Simulation summary

Crystal; Symmetry; Case; Theory; Result
Ba7 Cl2 H12; P-6; -; r²SCAN; "minimum barium–hydrogen bond distance d_min 2.57 Å; minimum barium–chlorine bond distance d_min 3.32 Å"
Ca2 N1 Pt1 Ru1; P4/mmm; -; r²SCAN; "minimum ruthenium–nitrogen bond distance d_min 1.88 Å; minimum calcium–nitrogen bond distance d_min 2.44 Å; minimum calcium–platinum bond distance d_min 3.08 Å"
LiInGeF6; P312; -; GGA-PBEsol; formation energy -2.45 eV atom⁻¹
O3 Sb1 Sr1; C2/m; in the SrBiO3 lattice; revM06; "calculated minimum vertical band gap 4.594 eV; median optical transition energy 9.054 eV"